Simulation summary

Q: What does DFT-PBE give for orthorhombic Sr2IrO2S2 (Imm2)?
A: The magnetic moment per formula unit is 0.27 μB.

Task: estimate the r²SCAN+rVV10 result for NiCo (Pm-3m).
Answer: magnetic moment per formula unit 2.65 μB

Task: estimate the hybrid DFT (HSE06) result for orthorhombic Ca2HgP2 (Pmmn).
Answer: magnetic moment per formula unit 0.00 μB

Task: estimate the r²SCAN+rVV10 result for BaMg2AlSb3 (C2/m).
Answer: magnetic moment per formula unit 0.00 μB

Task: estimate the r²SCAN+rVV10 result for rhombohedral K2Ca(SeO3)2 (R-3).
Answer: magnetic moment per formula unit 0.00 μB

Task: estimate the DFT (r2SCAN) result for trigonal NaBaCuF6 (P312).
Answer: magnetic moment per formula unit 0.00 μB

Task: estimate the r²SCAN+rVV10 result for NbAl2C3 (P63/mmc).
Answer: magnetic moment per formula unit 0.00 μB

Q: What does DFT (r2SCAN) give for NaMnF5 (C2/c) (remark: the magnetic order is undecided)?
A: The magnetic moment per formula unit is 0.00 μB.

Q: What does PBE+D3 give for monoclinic CeMoO4Cl (Pc) (remark: in its own antiferromagnetic order)?
A: The magnetic moment per formula unit is 0.00 μB.

Task: estimate the DFT-PBEsol result for orthorhombic Mg2In (Pnma).
Answer: magnetic moment per formula unit 0.00 μB

Q: What does DFT (r2SCAN) give for rhombohedral Cr4Se4Cl3F (R3m)?
A: The magnetic moment per formula unit is 0.00 μB.

Task: estimate the r²SCAN+rVV10 result for orthorhombic Ca5In2Sb6 (Pbam).
Answer: magnetic moment per formula unit 0.00 μB

Task: estimate the DFT (r2SCAN) result for tetragonal Na2MgGeTe4 (I-42m).
Answer: magnetic moment per formula unit 0.00 μB

Task: estimate the optPBE-vdW result for trigonal Ti3NbZn8 (P3m1) (remark: other calculations of this phase find no net moment).
Answer: magnetic moment per formula unit 3.19 μB

Q: What does DFT (r2SCAN) give for monoclinic La4MoSbSe2 (P2/m) (remark: another spin order may be lower)?
A: The magnetic moment per formula unit is 1.17 μB.

Task: estimate the DFT (r2SCAN) result for rhombohedral Eu2GaAl3 (R-3m).
Answer: magnetic moment per formula unit 0.00 μB

Task: estimate the DFT-PBEsol result for FrRuCl4F2 (P-1) (remark: not the ground state).
Answer: magnetic moment per formula unit 3.00 μB

Task: estimate the DFT (r2SCAN) result for orthorhombic Co3In2Ge2 (Immm).
Answer: magnetic moment per formula unit 1.51 μB

Task: estimate the DFT (r2SCAN) result for monoclinic Yb2InTaO6 (P21/c).
Answer: magnetic moment per formula unit 0.00 μB

Q: What does DFT (r2SCAN) give for triclinic SrBi2NiSe5 (P-1)?
A: The magnetic moment per formula unit is 0.00 μB.

Q: What does hybrid DFT (HSE06) give for SrCN2 (I4/mcm)?
A: The magnetic moment per formula unit is 0.00 μB.

Task: estimate the hybrid DFT (HSE06) result for rhombohedral AgRhS2 (R3m).
Answer: magnetic moment per formula unit 0.00 μB

Q: What does DFT (r2SCAN) give for trigonal Ca3Mg3TlIn2Si3SbAs2 (P31m)?
A: The magnetic moment per formula unit is 0.00 μB.

Task: estimate the r²SCAN+rVV10 result for AlSiSe (R-3m).
Answer: magnetic moment per formula unit 0.00 μB